r2SCAN+rVV10 predicts that Ba3AgIn in Cmcm has a bulk interlayer spacing of 11.68 angstrom and a shortest interatomic distance between layers of 4.72 angstrom.